DFT results

orthorhombic NiV5 (No. 65)
functional: r2SCAN meta-GGA
ρ_calc: 6.81 g/cm³

orthorhombic FeNb5 (No. 65)
functional: r2SCAN meta-GGA
ρ_calc: 8.52 g/cm³

K3MnO4 (I-42m)
functional: r2SCAN+U
remark: elastically unstable
ρ_calc: 2.68 g/cm³
observed: K3MnO4 (phase not stated): density 2.78 g/cm³

rhombohedral GaSiCN (No. 160)
functional: r2SCAN meta-GGA
ρ_calc: 4.78 g/cm³
energy relative to competing phases: 83 meV atom⁻¹
cohesion energy: 5.49 eV atom⁻¹

Ba5Sr4In4 (Cm)
functional: r2SCAN meta-GGA
ρ_calc: 4.34 g/cm³

monoclinic CsIBr (No. 12), ordered, space group C2/m, 50% unlike pairs
functional: HSE06 hybrid DFT
ρ_calc: 3.529 g/cm³
mean NN distance: 3.177 Å

a-Ge–As–Se (32 at.% Ge, 13 at.% As and 55 at.% Se)
functional: r2SCAN+rVV10
remark: a learned potential made the glass
volumetric mass density: 4.472 g/cm³
Young's modulus of elasticity: 20.595 GPa
⟨CN⟩: 2.773
mean bond length: 2.416 Å
ΔEf: -0.136 eV atom⁻¹

Ni–W amorphous alloy (66 at.% Ni and 34 at.% W)
functional: r2SCAN meta-GGA
remark: a learned potential made the glass
volumetric mass density: 13.574 g/cm³
ΔEf: 0.152 eV atom⁻¹

a-SiBON (29.2 at.% Si, 10.8 at.% B, 31.2 at.% O and 28.8 at.% N)
functional: r2SCAN+rVV10
remark: a learned potential made the glass
volumetric mass density: 2.438 g/cm³
Young's modulus of elasticity: 119.172 GPa
mean cationic coordination number ⟨CN⟩: 3.697
mean bond length: 1.631 Å
ΔEf: -1.858 eV atom⁻¹

monoclinic InSb3S6 (No. 11)
functional: r2SCAN+rVV10
ρ_calc: 4.04 g/cm³

orthorhombic MgCaF4 (No. 36)
functional: r2SCAN+rVV10
ρ_calc: 3.21 g/cm³
energy relative to competing phases: 63 meV atom⁻¹
cohesion energy: 5.28 eV atom⁻¹

tetragonal NiCoCeP2 (No. 129)
functional: DFT (PBEsol)
ρ_calc: 7.553 g/cm³
mean NN distance: 2.399 Å
a-axis lattice constant: 3.967 Å
c-axis lattice parameter: 8.933 Å
mean first-shell distance at the P site: 2.270 Å